Ce4TiO4Te4 (C2/m) by r²SCAN => Ti atomic magnetic moment μ(Ti) 0.25 Bohr magnetons
La8CSe4S3 (R-3m) by r2SCAN+rVV10 => imaginary part of the interband dielectric function at 3 eV 2.9, imaginary part of the interband dielectric function at 5 eV 6.7
RbLaSi(CN2)4 (I-4) by a fit to the RPA's screening (on r2SCAN's bands) => range-separation parameter 1.28 Å⁻¹
AlVTi2 (P4/mmm) by r²SCAN => shear modulus G 50.6 GPa, modulus of elasticity 134 GPa, Poisson's ratio ν 0.32, ρ 4.53 g cm⁻³, inverse volume compressibility 126 GPa, A^U 2.5
HfInCuS4 (Imma), point defect In(Cu), at the chemical potential limit most favorable to the defect by r2SCAN with HSE06 band edges (remark: further charges may be stable) => charge-state +2 formation energy (E_F at the VB maximum) -1.73 eV, charge-state +1 formation energy (E_F at the VB maximum) -0.47 eV, charge-state 0 formation energy (E_F at the VB maximum) 0.82 eV
HfFe2Pd9 (P-3m1) by rSCAN (remark: not the ground state; doubtful: it includes the strain energy of another functional's geometry) => formation energy per atom -0.39 eV per atom
CuZrSi (P-6m2) by GGA-PBEsol (remark: doubtful: two programs disagree under PBEsol) => incompressibility 132 GPa
PtRbCsCl4Br2 (I-4m2) by GGA-PBEsol => lowest q = 0 optical phonon frequency ν_opt (minus sign if imaginary) 35.24 1/cm
ZrLuF7 (P21) by r²SCAN => F 2p PDOS per atom integrated over occupied states 5.5, occupied F 2p band centre relative to the VBM -2.11 eV
Hg4CdSeTe4 (R3m) by r²SCAN => unit cell dimension a 4.597 angstrom, cell length c 56.09 angstrom, ρ 7.300 g cm⁻³, average nearest-neighbour interatomic distance 2.788 angstrom, shortest bond length from Hg to its first coordination sphere 2.756 angstrom, first-shell Hg bond distance (max.) 2.850 angstrom
PbTe3 (P4/mmm) by PET-OMAD-S (machine-learned potential) => lowest q = 0 optical phonon frequency ν_opt (minus sign if imaginary) 29.42 1/cm
C10H18N2O8Zn (P21/c) by r2SCAN+rVV10 => elastic tensor component C11 34.4 GPa, elastic tensor component C12 11.9 GPa, elastic tensor component C13 18.1 GPa, elastic tensor component C22 32.0 GPa, elastic tensor component C23 14.0 GPa, elastic tensor component C33 41.2 GPa
pentacopper silicide (P-62m) by GGA-PBEsol => cell volume per atom 11.4 A^3/atom
Au2Pd7La3 (R-3m) by r²SCAN => Fermi-level density of states g(E_F) in the presence of SOC 0.50 per eV per atom
hcp technetium by r²SCAN => elastic tensor component C11 507 GPa, elastic tensor component C12 254 GPa, elastic tensor component C13 193 GPa, elastic tensor component C33 575 GPa, elastic tensor component C44 113 GPa
zinc gallate (Imma) by r²SCAN => elastic tensor component C44 120 GPa, elastic tensor component C55 110 GPa, elastic tensor component C66 57.9 GPa